First-principles data

* BaMgO2 (Cmcm): r2SCAN meta-GGA 11 component of the elastic stiffness tensor in Voigt notation 177 GPa, 12 component of the elastic stiffness tensor in Voigt notation 66.1 GPa, 13 component of the elastic stiffness tensor in Voigt notation 45.2 GPa, 22 component of the elastic stiffness tensor in Voigt notation 181 GPa, 23 component of the elastic stiffness tensor in Voigt notation 49.5 GPa, 33 component of the elastic stiffness tensor in Voigt notation 171 GPa
* CrB-type YCo (Cmcm): r2SCAN meta-GGA 11 component of the elastic stiffness tensor in Voigt notation 120 GPa, 12 component of the elastic stiffness tensor in Voigt notation 57.1 GPa, 13 component of the elastic stiffness tensor in Voigt notation 50.4 GPa, 22 component of the elastic stiffness tensor in Voigt notation 76.3 GPa, 23 component of the elastic stiffness tensor in Voigt notation 54.3 GPa, 33 component of the elastic stiffness tensor in Voigt notation 121 GPa
* Y2CoAs (Amm2): r2SCAN meta-GGA 11 component of the elastic stiffness tensor in Voigt notation 137 GPa, 12 component of the elastic stiffness tensor in Voigt notation 63.9 GPa, 13 component of the elastic stiffness tensor in Voigt notation 53.0 GPa, 22 component of the elastic stiffness tensor in Voigt notation 141 GPa, 23 component of the elastic stiffness tensor in Voigt notation 37.8 GPa, 33 component of the elastic stiffness tensor in Voigt notation 149 GPa
* Ta2FePd (P4/mmm): r2SCAN meta-GGA 11 component of the elastic stiffness tensor in Voigt notation 330 GPa, 12 component of the elastic stiffness tensor in Voigt notation 124 GPa, 13 component of the elastic stiffness tensor in Voigt notation 165 GPa, 33 component of the elastic stiffness tensor in Voigt notation 303 GPa, 44 component of the elastic stiffness tensor in Voigt notation 91.1 GPa, 66 component of the elastic stiffness tensor in Voigt notation 32.4 GPa
* SnSbAs2 (Cm): r2SCAN+rVV10 44 component of the elastic stiffness tensor in Voigt notation 53.1 GPa, 55 component of the elastic stiffness tensor in Voigt notation 30.4 GPa, 66 component of the elastic stiffness tensor in Voigt notation 4.5 GPa, 15 component of the elastic stiffness tensor in Voigt notation -12.5 GPa, 25 component of the elastic stiffness tensor in Voigt notation 25.2 GPa, 35 component of the elastic stiffness tensor in Voigt notation 20.6 GPa
* C18H12CuIN6S2 (P-1): r2SCAN+rVV10 45 component of the elastic stiffness tensor in Voigt notation 0.4 GPa, 46 component of the elastic stiffness tensor in Voigt notation -0.5 GPa, 56 component of the elastic stiffness tensor in Voigt notation -1.5 GPa
* W2Co3Ir3 (Pm): r2SCAN meta-GGA 11 component of the elastic stiffness tensor in Voigt notation 522 GPa, 12 component of the elastic stiffness tensor in Voigt notation 162 GPa, 13 component of the elastic stiffness tensor in Voigt notation 196 GPa, 22 component of the elastic stiffness tensor in Voigt notation 553 GPa, 23 component of the elastic stiffness tensor in Voigt notation 163 GPa, 33 component of the elastic stiffness tensor in Voigt notation 528 GPa
* Mg2CoF6 (R3): r2SCAN+U 15 component of the elastic stiffness tensor in Voigt notation 1.5 GPa
* Hf2Nb3P2 (C2/m): r2SCAN meta-GGA 11 component of the elastic stiffness tensor in Voigt notation 257 GPa, 12 component of the elastic stiffness tensor in Voigt notation 121 GPa, 13 component of the elastic stiffness tensor in Voigt notation 139 GPa, 22 component of the elastic stiffness tensor in Voigt notation 290 GPa, 23 component of the elastic stiffness tensor in Voigt notation 138 GPa, 33 component of the elastic stiffness tensor in Voigt notation 264 GPa
* Rb2HgF4 (I4/mmm): r2SCAN meta-GGA 11 component of the elastic stiffness tensor in Voigt notation 63.9 GPa, 12 component of the elastic stiffness tensor in Voigt notation 15.9 GPa, 13 component of the elastic stiffness tensor in Voigt notation 29.3 GPa, 33 component of the elastic stiffness tensor in Voigt notation 70.9 GPa, 44 component of the elastic stiffness tensor in Voigt notation 9.3 GPa, 66 component of the elastic stiffness tensor in Voigt notation 6.1 GPa
* LaNi2Si (P63/mmc): r2SCAN meta-GGA 11 component of the elastic stiffness tensor in Voigt notation 208 GPa, 12 component of the elastic stiffness tensor in Voigt notation 86.8 GPa, 13 component of the elastic stiffness tensor in Voigt notation 68.2 GPa, 33 component of the elastic stiffness tensor in Voigt notation 157 GPa, 44 component of the elastic stiffness tensor in Voigt notation 15.8 GPa
* InGaCrF6 (C2): r2SCAN+U 11 component of the elastic stiffness tensor in Voigt notation 63.7 GPa, 12 component of the elastic stiffness tensor in Voigt notation 38.3 GPa, 13 component of the elastic stiffness tensor in Voigt notation 21.3 GPa, 22 component of the elastic stiffness tensor in Voigt notation 68.4 GPa, 23 component of the elastic stiffness tensor in Voigt notation 21.2 GPa, 33 component of the elastic stiffness tensor in Voigt notation 32.8 GPa